revPBE gives Ag (silver) (space group Im-3m) a unit cell volume of 37.02 Å³, a number of atoms in the cell of 2 and a volume per atom of 18.51 Å³.

r²SCAN predicts that Cs2AsF5 (space group Cm) has a unit cell volume (16 atoms) of 328.0 Å³.

r2SCAN+rVV10 predicts that Nb4SeS7 (space group P-3m1) has a unit cell volume of 478.1 Å³ and a number of formula units Z of 2.

r2SCAN+rVV10 predicts that SrBi2 (space group P21/m) has a unit cell volume of 202.9 Å³ and a number of formula units Z of 2.

PBEsol+U predicts that LiNbO3-type magnesium titanate (space group R3c) has a unit cell volume (hexagonal axes) of 306.0 Å³ and a number of atoms in the cell of 30.

DFT-LDA predicts that Nb3AlC2 (space group P6_3/mmc) has a unit cell volume of 157.8 Å³ and a number of atoms in the cell of 12.

HSE gives RbBaF3 (space group R3c) a unit cell volume (hexagonal axes) of 717.3 Å³ and a number of formula units Z of 6.

r²SCAN gives WTc3 (space group P42/mmc) a unit cell volume (8 atoms) of 118.9 Å³.

PBE0 gives ZrSnO4 (space group Cmmm) a unit cell volume (12 atoms) of 149.0 Å³ and a volume per atom of 12.42 Å³.

HSE gives MgCdSnS3 (space group Cm) a unit cell volume (12 atoms) of 250.6 Å³.

r2SCAN+rVV10 predicts that LuCrSe3 (space group Fddd) has a unit cell volume (80 atoms) of 1882 Å³ and a volume per atom of 23.53 Å³.

GGA-PBEsol predicts that Al2InGaP4 (space group P-42m) has a unit cell volume of 172.0 Å³ and a number of formula units Z of 1.

TM predicts that HfRuCuSi2 (space group I-4m2) has a unit cell volume of 143.4 Å³ and a number of formula units Z of 2.

GGA-PBEsol predicts that Ni3Sb (space group Pm-3m) has a unit cell volume of 49.88 Å³ and a number of atoms in the cell of 4.

r²SCAN predicts that CaVO2 (space group I4_1/amd) has a unit cell volume (16 atoms) of 186.4 Å³.

SevenNet-0 (machine-learned potential) gives MoPt3Cu2 (space group P4/mmm) a unit cell volume (Z = 1) of 86.61 Å³.